Calculated properties

We ran r2SCAN+rVV10 on amorphous Si19Te81 (remark: a learned potential made the glass) and found that its volumetric mass density is 4.989 g cm⁻³, its Young's modulus is 17.223 GPa, its mean coordination number is 2.460, its mean bond length is 2.646 Å and its energy of formation from the elements is 0.059 eV/atom.
We ran DFT-r2SCAN on Cu6In2N (Fm-3m, no. 225) and found that its ρ_calc is 8.701 g cm⁻³, its mean distance to the closest neighbouring atom is 2.200 Å, its lattice constant a is 7.814 Å and its average distance from the Cu site to the atoms in its nearest-neighbour shell is 2.039 Å.
When CuAl (Pm-3m, no. 221) (+0.8% isotropic strain within the (001) plane) is calculated with DFT-r2SCAN (remark: doubtful: the k-mesh, or the interpolation on it, may be too coarse), the ρ_calc is 5.875 g cm⁻³, the mean distance to the closest neighbouring atom is 2.553 Å, the minimum first-shell distance around Cu is 2.553 Å, the largest Cu–ligand distance in the first coordination shell is 2.553 Å and the strain along the (001) plane normal is -2.579 %. Measurements on unstrained CuAl (body-centered orthorhombic) find a density of 5.13 g/cm³.
We ran DFT-HSE06 on LiLuNiPb (F-43m, no. 216) (+0.5% isotropic strain within the (001) plane) and found that its ρ_calc is 10.64 g cm⁻³, its mean distance to the closest neighbouring atom is 2.832 Å, its minimum first-shell distance around Li is 2.832 Å, its largest Li–ligand distance in the first coordination shell is 2.832 Å and its strain along the (001) plane normal is -0.381 %.